DFT results

We ran HSE on TiYSc2O6 (R32) (remark: another spin order may be lower) and found that its total magnetic moment is 1.0 μB per formula unit.
We ran r²SCAN on Ru$_{3}$V (P-3m1, #164) (remark: the magnetic order is undecided) and found that its total magnetic moment is 0.00 μB per formula unit.
We ran LAK on Al$_{8}$Pd$_{4}$FeMn (P2/m, #10) (remark: another spin order may be lower) and found that its total magnetic moment is 4.18 μB per formula unit.
We ran r²SCAN+rVV10 on La2C6Sb (R-3m) and found that its total magnetic moment is 0.00 μB per formula unit.
When Hf$_{3}$GdH$_{8}$ (Pm-3m, #221) is calculated with r²SCAN (remark: the magnetic order is undecided), the total magnetic moment is 7.26 μB per formula unit.
We ran LDA on FeCo (Cmmm, #65) and found that its total magnetic moment is 4.15 μB per formula unit.
We ran r²SCAN on Li7Fe4Co4As8 (Pmm2) (remark: the magnetic order is undecided) and found that its total magnetic moment is 0.00 μB per formula unit.
We ran r²SCAN on GaCoMn$_{2}$ (P4$_{1}$22, #91) and found that its total magnetic moment is 0.00 μB per formula unit.